First-principles data

DFT-PBEsol predicts that Ga3Pt (space group Pm-3n) has a cell volume per atom of 15.5 Å3/atom.

r2SCAN, of the electrons alone, at long wavelengths gives BrCl3Pb (space group P21/m) a birefringence magnitude of 0.630 and a refractive index n of 2.148.